Computed values

When OSrTeZn (P3m1, trigonal) (carriers: holes) is calculated with PBEsol, with HSE06's band energies, the hole mobility from full matrix elements, along the best axis is 97 cm²/(V s), the hole mobility in the basal plane, where the crystal is tetragonal, trigonal or hexagonal is 97 cm²/(V s), the hole mobility along c, where the crystal is tetragonal, trigonal or hexagonal is 13 cm²/(V s), the weighted hole mobility, the mobility times the density-of-states mass to the power 3/2 is 23 cm²/(V s), the momentum relaxation time of holes is 13 fs and the size of the Seebeck coefficient with 10¹⁸ holes per cm³, by that model is 370 μV/K.